Calculated properties

r2SCAN+U run on BaCo2(AsO4)2 (#147) finished: shear modulus of elasticity = 16 GPa, E-modulus = 46 GPa
r2SCAN shifted to the HSE06 gap run on LaVON2 (#1) finished: theoretical absorption onset relative to the band gap = 0.05 eV, direct absorption edge (α = 10 μm⁻¹) = 2.57 eV, direct-transition absorption coefficient α(589 nm) = 6.3 per μm, ideal solar cell efficiency for a 0.5 μm thick absorber with direct absorption only = 24.3 %
r2SCAN+rVV10 run on AgSbS2 (#11) finished: electron effective mass along a direction 11° from [001] = 0.21 m0, me*[010] = 0.48 m0, electron effective mass m* along a direction tilted 11° from the reciprocal axis a* = 0.52 m0
DFT (r2SCAN) run on TiRhPdAl (#119) finished: Drude plasma frequency = 2.36 eV, Fermi-surface rms average of vF = 3.15 ×10⁵ m/s, electrical resistivity times electron MFP = 30.1 ×10⁻¹⁶ Ω m², minimum plasma frequency = 1.87 eV, ħω_p (max) = 3.11 eV, product of bulk resistivity and mean free path (ρ0λ) along the optimal axis = 18.7 ×10⁻¹⁶ Ω m²
r2SCAN+rVV10 run on CaO3 (#41) finished: DFT (r2SCAN+rVV10) work of adhesion to the silver (111) surface = 0.60 J m-2, excess energy per unit area of the interface with silver (111) at the r²SCAN+rVV10 level = 1.35 J m-2, wetting ratio with the silver (111) surface calculated using r2SCAN with the rVV10 van der Waals correction = 0.26
DFT (r2SCAN) run on YP5 (P21/m) finished: root mean square displacement (RMSD) of Y along the crystallographic a axis at 298 K = 0.088 Å, root-mean-square displacement of yttrium atoms along b at 298 K = 0.076 Å, Y c-axis RMS displacement at 298 K = 0.075 Å, root mean square displacement (RMSD) of P along the crystallographic a axis at 298 K = 0.086 Å, root-mean-square displacement of phosphorus atoms along b at 298 K = 0.081 Å, P c-axis RMS displacement at 298 K = 0.082 Å
r2SCAN+rVV10 run on amorphous Si24.5Ca13.2O62.3 (remark: a learned potential made the glass) finished: volumetric mass density = 2.611 g cm⁻³, E-modulus = 64.3 GPa, average number of nearest neighbors per cation = 4.66, average bond distance = 1.959 Å, formation energy = -3.13 eV/atom
r2SCAN shifted to the HSE06 gap + SOC run on IrBiSb (#14) finished: n∞ = 5.29, electronic dielectric constant = 28.0, refractive index at 589 nm = 4.51, static electronic birefringence = 0.507, double refraction for 589 nm light = 0.685, direct absorption edge (α = 1 μm⁻¹) = 0.69 eV